{"formula": "tetragonal CaFe2Si2", "sg": "I4/mmm", "xc": "DFT-PBEsol", "cell volume per atom [A^3/atom]": 14.8}
{"formula": "rhombohedral SrAgIn2", "sg": "R-3m", "xc": "DFT-r2SCAN", "ε″ (interband, 0.5 eV)": 22, "ε″ (interband, 0.75 eV)": 48, "ε″ (interband, 1 eV)": 28, "ε″ (interband, 1.25 eV)": 20, "ε″ (interband, 1.5 eV)": 13, "ε″ (interband, 2 eV)": 8.2}
{"formula": "tetragonal MgPt5Zn2", "sg": "I4/mmm", "xc": "DFT-r2SCAN", "unscreened Drude plasma frequency ħω_p [eV]": 3.66, "smallest principal value of unscreened ħω_p [eV]": 3.32, "Q_LSP (−ε′/ε″) at 633 nm": 0.15, "absorptance averaged over the solar spectrum in the opaque limit [%]": 36, "luminous transmittance of a 10 nm thick film [%]": 16, "hyperbolic spectral bandwidth Δ(ħω) [eV]": 0.00}
{"formula": "tetragonal NiAl5Si2P8", "sg": "I-4m2", "case": "double counting: fixed, bands: pbesol, kelvin: 600", "xc": "PBEsol+DMFT at 600 K with a fixed double counting", "share of the density of states projected onto magnetic ions at the poorer gap edge in dynamical mean-field theory (0 if there is no gap or a wide band sets it) [%]": 0.00}